NaAgB2Te4 (I422); PET-OMat-S (machine-learned potential); conventional cell volume: 384.4 Å³; number of atoms in the cell: 16
In2SSe2 (Imm2); r2SCAN+D4; conventional cell volume (Z = 2): 283.4 Å³
Sr3Ca2As3 (No. 193); r2SCAN+rVV10; conventional cell volume (Z = 2): 462.9 Å³
HfTiN (No. 65); PET-MAD-S 1.6 (machine-learned potential); conventional cell volume (Z = 4): 165.6 Å³